At the r²SCAN+U level, NaCu2CmF8 in #97 shows a sizes of spin moments (with spin-orbit coupling, Cu) of 0.78 μB, a sizes of spin moments (with spin-orbit coupling, Cm) of 6.28 μB and a net spin moment (with spin-orbit coupling) of 4.84 μB per formula unit.
At the r²SCAN+U level, Ra2VSi2O8 in #100 shows a sizes of spin moments (with spin-orbit coupling, V) of 0.72 μB.
At the r²SCAN+U+rVV10 level, RbTl2WCl8 in #10 shows a sizes of spin moments (with spin-orbit coupling, W) of 0.68 μB.
At the r²SCAN level, Cr2IrB2 in #63 shows a sizes of spin moments (with spin-orbit coupling, Ir) of 0.15 μB.
At the r²SCAN level, La2CePt3Sn3 in #38 shows a sizes of spin moments (with spin-orbit coupling, Ce) of 0.98 μB and a net spin moment (with spin-orbit coupling) of 1.13 μB per formula unit.
At the r²SCAN level, Rb2YbNb2O7 in #139 shows a sizes of spin moments (with spin-orbit coupling, Yb) of 0.18 μB and a net spin moment (with spin-orbit coupling) of 0.15 μB per formula unit.
According to r²SCAN+rVV10, FrYbCoSe3 in #63 has a sizes of spin moments (with spin-orbit coupling, Yb) of 0.51 μB, a sizes of spin moments (with spin-orbit coupling, Co) of 2.29 μB and a net spin moment (with spin-orbit coupling) of 0.70 μB per formula unit.
According to r²SCAN+rVV10, CsHgPuS3 in #63 has a sizes of spin moments (with spin-orbit coupling, Pu) of 4.60 μB and a net spin moment (with spin-orbit coupling) of 4.86 μB per formula unit.
According to r²SCAN, Pd2Pt3Cu in #164 has a sizes of spin moments (with spin-orbit coupling, Pd) of 0.00 μB, a sizes of spin moments (with spin-orbit coupling, Pt) of 0.00 μB and a net spin moment (with spin-orbit coupling) of 0.00 μB per formula unit.
According to r²SCAN+rVV10, BiUS4 in #10 has a sizes of spin moments (with spin-orbit coupling, U) of 1.09 μB.
According to r²SCAN+rVV10, RaLa2MnS5 in #140 has a sizes of spin moments (with spin-orbit coupling, Mn) of 3.99 μB.
According to r²SCAN, MoPt6In in P4/mmm has a sizes of spin moments (with spin-orbit coupling, Mo) of 0.88 μB and a net spin moment (with spin-orbit coupling) of 1.12 μB per formula unit.
According to r²SCAN+U, Fr2MnF6 in #225 has a sizes of spin moments (with spin-orbit coupling, Mn) of 2.50 μB and a net spin moment (with spin-orbit coupling) of 3.00 μB per formula unit.
At the r²SCAN+U level, CoGa2TeO8 in #65 shows a sizes of spin moments (with spin-orbit coupling, Co) of 0.81 μB.
According to r²SCAN+U, Ba2CrNpO6 in #225 has a sizes of spin moments (with spin-orbit coupling, Cr) of 2.44 μB, a sizes of spin moments (with spin-orbit coupling, Np) of 1.59 μB and a net spin moment (with spin-orbit coupling) of 1.18 μB per formula unit.
At the r²SCAN level, MnPd2Pt5 in #139 shows a sizes of spin moments (with spin-orbit coupling, Mn) of 4.06 μB, a sizes of spin moments (with spin-orbit coupling, Pd) of 0.17 μB, a sizes of spin moments (with spin-orbit coupling, Pt) of 0.20 μB and a net spin moment (with spin-orbit coupling) of 5.40 μB per formula unit.
At the r²SCAN level, MnPdPtGa in I-4m2 shows a sizes of spin moments (with spin-orbit coupling, Mn) of 4.04 μB.
At the r²SCAN+rVV10 level, Pu3Sb in #221 shows a sizes of spin moments (with spin-orbit coupling, Pu) of 5.40 μB, a sizes of spin moments (with spin-orbit coupling, Sb) of 0.17 μB and a net spin moment (with spin-orbit coupling) of 17.85 μB per formula unit.
At the r²SCAN+rVV10 level, K2MgUTe4 in P2/m shows a sizes of spin moments (with spin-orbit coupling, U) of 2.07 μB and a net spin moment (with spin-orbit coupling) of 1.93 μB per formula unit.
At the r²SCAN+U level, KCdUCl6 in #163 shows a sizes of spin moments (with spin-orbit coupling, U) of 2.61 μB and a net spin moment (with spin-orbit coupling) of 2.90 μB per formula unit.
According to r²SCAN+U, Ra4LuMn3O12 in #166 has a sizes of spin moments (with spin-orbit coupling, Mn) of 2.52 μB and a net spin moment (with spin-orbit coupling) of 8.02 μB per formula unit.
At the r²SCAN level, Na2PaPuS4 in P2/m shows a sizes of spin moments (with spin-orbit coupling, Pa) of 1.02 μB, a sizes of spin moments (with spin-orbit coupling, Pu) of 4.75 μB and a net spin moment (with spin-orbit coupling) of 6.77 μB per formula unit.
At the r²SCAN level, Mn2Au3Zn in #65 shows a sizes of spin moments (with spin-orbit coupling, Mn) of 4.19 μB and a net spin moment (with spin-orbit coupling) of 4.46 μB per formula unit.
According to r²SCAN+rVV10, Sr2LaNpP4 in P2/m has a sizes of spin moments (with spin-orbit coupling, Np) of 2.61 μB and a sizes of spin moments (with spin-orbit coupling, P) of 0.14 μB.
According to r²SCAN, MnPt6Cu5 in #10 has a sizes of spin moments (with spin-orbit coupling, Mn) of 3.90 μB.
According to r²SCAN+U, CaPu4O12 in #12 has a sizes of spin moments (with spin-orbit coupling, O) of 0.11 μB and a net spin moment (with spin-orbit coupling) of 9.48 μB per formula unit.
According to r²SCAN+U, NpV2O6 in #12 has a sizes of spin moments (with spin-orbit coupling, Np) of 2.48 μB, a sizes of spin moments (with spin-orbit coupling, V) of 0.85 μB and a net spin moment (with spin-orbit coupling) of 4.87 μB per formula unit.
At the r²SCAN+U level, Ra2AmMoO6 in #69 shows a sizes of spin moments (with spin-orbit coupling, Am) of 4.93 μB and a sizes of spin moments (with spin-orbit coupling, Mo) of 0.69 μB.
At the r²SCAN level, NpB12 in Fm-3m shows a sizes of spin moments (with spin-orbit coupling, Np) of 2.86 μB and a net spin moment (with spin-orbit coupling) of 3.40 μB per formula unit.
According to r²SCAN, YAmV2O8 in #119 has a sizes of spin moments (with spin-orbit coupling, Am) of 5.19 μB.
According to r²SCAN, CeCm4N5 in #166 has a sizes of spin moments (with spin-orbit coupling, Ce) of 0.40 μB, a sizes of spin moments (with spin-orbit coupling, Cm) of 6.31 μB and a net spin moment (with spin-orbit coupling) of 26.67 μB per formula unit.
According to r²SCAN+rVV10, UBr2F in #160 has a sizes of spin moments (with spin-orbit coupling, U) of 2.39 μB and a net spin moment (with spin-orbit coupling) of 2.89 μB per formula unit.